| Formula | Space group | Functional | Unit cell volume [Å³] | Number of atoms in the cell |
|---|---|---|---|---|
| Li2ThCl6 | No. 12 | r²SCAN+rVV10 | 443.5 | 18 |